{"formula": "ScGaCr2O6", "sg": "No. 146", "xc": "r2SCAN+U", "density of states effective mass for electrons [m0]": 3.8, "effective density of states for electrons at room temperature [per cm³]": 1.9e+20, "CB1–CB2 separation within the CBM spin channel [eV]": 0.26, "energy offset to the CBM of the other spin channel [eV]": 0.52, "hole effective mass [m0]": 4.5, "hole DOS mass mdh [m0]": 9.7}
{"formula": "Ba2Te3", "sg": "No. 2", "case": "p-type conduction", "xc": "HSE06 + spin-orbit coupling", "Seebeck coefficient at 600 K and a carrier concentration of 1e+18 cm⁻³ [uV/K]": 686, "Seebeck coefficient at 600 K and a carrier concentration of 1e+19 cm⁻³ [uV/K]": 488, "Seebeck coefficient at 600 K and a carrier concentration of 1e+20 cm⁻³ [uV/K]": 295, "Seebeck coefficient at 600 K and a carrier concentration of 1e+21 cm⁻³ [uV/K]": 128}
{"formula": "W2Mo6Cr", "sg": "P-3m1", "xc": "DFT-r2SCAN", "modulus of the Cr atomic spin moment with SO coupling [μ_B]": 1.29}
{"formula": "YMg14Al", "sg": "Amm2", "xc": "DFT-r2SCAN", "electric field gradient Vzz at Y [×10²¹ V/m²]": 3.60, "ηQ(Y)": 0.72, "electric field gradient Vzz at Al [×10²¹ V/m²]": -2.79, "ηQ(Al)": 0.06, "Al quadrupolar coupling constant CQ (absolute value) [MHz]": 9.87, "highest-frequency Al NQR line [MHz]": 2.96}
{"formula": "Mn4SiO4(TeO3)Cl2", "sg": "No. 11", "xc": "r2SCAN+U+rVV10", "G [GPa]": 20.4, "E-modulus [GPa]": 55.6, "Poisson coefficient": 0.36, "volumetric mass density [g/cc]": 4.22, "inverse volume compressibility [GPa]": 61.4, "universal anisotropy factor AU": 2.8}
{"formula": "Cd2Sc2O5", "sg": "P-1", "xc": "DFT-r2SCAN", "calculated Eg^dir [eV]": 2.86}
{"formula": "CsBiBe2Cl8", "sg": "R-3", "xc": "r2SCAN+rVV10", "electric field gradient Vzz at Cs [×10²¹ V/m²]": 4.95, "ηQ(Cs)": 0.00, "Cs quadrupolar coupling constant CQ (absolute value) [MHz]": 0.411, "highest-frequency Cs NQR line [MHz]": 0.088, "electric field gradient Vzz at Bi [×10²¹ V/m²]": -0.40, "ηQ(Bi)": 0.00}
{"formula": "Ta5VCo10", "sg": "Immm", "xc": "DFT-r2SCAN", "remark": "doubtful: it relaxed to a cell whose proportions differ from the given one's by over 8%", "D(E) averaged from about 0.4 eV below to about 0.4 eV above EF [states/eV per atom]": 0.562, "spin polarization near the Fermi level [%]": 38.27, "maximum local spin moment [μ_B]": 1.629}
{"formula": "chalcopyrite BeGeAs2", "xc": "DFT-r2SCAN", "remark": "signs depend on the cell's orientation", "EO coefficient r63 [pm/V]": -1.47, "EO coefficient r41 [pm/V]": -1.32}
{"formula": "Cu3GaTe4", "sg": "R3m", "xc": "r2SCAN+rVV10", "Bader volume averaged over Cu sites [Å3]": 16.4, "Bader volume averaged over Ga sites [Å3]": 18.8, "Bader volume averaged over Te sites [Å3]": 34.5}
{"formula": "LuMg(110)/Co2Si(100) junction", "xc": "r2SCAN+rVV10", "work of separation [J/m2]": 4.25, "shortest nearest-neighbor distance across the interface [Å]": 2.45, "work function of the film minus that of the substrate [eV]": -0.16}
{"formula": "Pr5Ru2O12", "sg": "No. 12", "xc": "DFT-HSE06", "remark": "4f levels left out", "calculated Eg [eV]": 1.95}
{"formula": "glassy GeSiSe (atomic ratio Ge:Si:Se = 21:15:64)", "xc": "a learned potential", "specific mass [g/cc]": 3.670, "number density of atoms [atoms/nm³]": 31.572, "average CN": 2.710}
{"formula": "GaAlO3", "sg": "No. 155", "xc": "DFT-r2SCAN", "mean atomic volume [Å^3/atom]": 9.1}
{"formula": "Ag3GaAl2", "sg": "No. 11", "xc": "DFT-r2SCAN", "electric field gradient Vzz at Ga [×10²¹ V/m²]": 3.55, "ηQ(Ga)": 0.80, "Ga quadrupolar coupling constant CQ (absolute value) [MHz]": 14.7, "highest-frequency Ga NQR line [MHz]": 8.08}
{"formula": "glassy Zn–In–O (25.7 at.% Zn, 19.4 at.% In and 54.9 at.% O)", "xc": "r2SCAN with HSE06's shift", "remark": "a learned potential made the glass", "n at 633 nm": 2.178}
{"formula": "Sc2ZnGa2", "sg": "No. 127", "xc": "DFT-r2SCAN", "mean atomic volume [Å^3/atom]": 18.3}
{"formula": "ordered Ta0.5Nb0.5Te2", "sg": "No. 1", "xc": "r2SCAN+rVV10", "calculated Eg [eV]": 0.00}
{"formula": "Bi2S6O21", "sg": "No. 2", "case": "p-type conduction", "xc": "r2SCAN + spin-orbit coupling", "remark": "The holes are so heavy that they may hop rather than move in bands, which the calculation assumes", "Seebeck coefficient at 900 K and a carrier concentration of 1e+18 cm⁻³ [uV/K]": 844, "Seebeck coefficient at 900 K and a carrier concentration of 1e+19 cm⁻³ [uV/K]": 646, "Seebeck coefficient at 900 K and a carrier concentration of 1e+20 cm⁻³ [uV/K]": 447, "Seebeck coefficient at 900 K and a carrier concentration of 1e+21 cm⁻³ [uV/K]": 251}
{"formula": "4H-germanium carbide", "case": "-4.5% uniaxial strain along [0001], other dimensions held", "xc": "DFT-r2SCAN", "εs": 10.2}
{"formula": "LiRuSn4", "sg": "No. 140", "xc": "DFT-r2SCAN", "a-axis resistivity at room temperature [uOhm cm]": 59, "resistivity parallel to c at room temperature [uOhm cm]": 22}
{"formula": "Bi3SeS3", "sg": "No. 11", "xc": "r2SCAN + spin-orbit coupling", "remark": "The undoped crystal's own electrons and holes change the coefficient by 10 μV/K or more up to 10²¹ per cm³ at 300 K, up to 10²¹ at 600 K and up to 10²¹ at 900 K, and the second set's often at heavier doping and lower temperature too. Those values, of which some even have their sign reversed, hang on the overlap, and on giving electrons and holes the same relaxation time. r2SCAN can close a real gap. HSE06 gives these bands no gap", "thermoelectric power of the undoped crystal at room temperature [uV/K]": -3, "thermoelectric power of the undoped crystal at 600 K [uV/K]": -7, "thermoelectric power of the undoped crystal at 900 K [uV/K]": -12}
{"formula": "LaCrO4Br", "sg": "No. 12", "xc": "DFT-r2SCAN", "4p orbital population per Br atom (occupied states)": 5.4, "occupied Br 4p band center relative to the valence band maximum [eV]": -1.28, "2p orbital population per O atom (occupied states)": 4.6, "occupied O 2p band center relative to the valence band maximum [eV]": -3.84}
{"formula": "green phase BaYb2CuO5", "xc": "DFT-r2SCAN", "energy offset ΔE to the next same-spin valence band [eV]": 0.18}